Simulation summary

| compound | space group | system | method | remark | result |
|---|---|---|---|---|---|
| ordered Cd₀.₈Mg₀.₂S₀.₈Se₀.₂ | R3m, rhombohedral | +0.8% biaxial strain parallel to (112̄0) | DFT (PBEsol) | - | frequency of the lowest Γ-point optical mode (negative values denote imaginary frequencies) 28.60 cm⁻¹ |
| Bi2Mo3O12 | P21/c | interstitial O | r2SCAN with HSE06 band edges | further charges may be stable | (2+/+) thermodynamic transition level above the valence band edge 1.04 eV; (2+/+) thermodynamic transition level below the conduction band edge 2.65 eV; (+/0) thermodynamic transition level above the valence band edge 1.08 eV; (+/0) thermodynamic transition level below the conduction band edge 2.60 eV; (0/2-) thermodynamic transition level above the valence band edge 1.90 eV; (0/2-) thermodynamic transition level below the conduction band edge 1.78 eV |
| C₂H₈CdI₂N₄Te₂ | P2₁/c, monoclinic | - | PBEsol+D3(BJ) | - | theoretical minimum vertical band gap 2.338 eV |
| MoPt₂Ag | P4/mmm, tetragonal | - | DFT (r2SCAN) | - | real part of the dielectric constant at a wavelength of 633 nm -2.7; absorptive part ε_2 of the complex permittivity for 633 nm light 24 |